DFT results

Fe2Ni3PtV2 (#107) (on the lattice of Mn2Fe2PtNi3) was studied in PET-OMat-S (machine-learned potential), where its B_0 equals 187 GPa.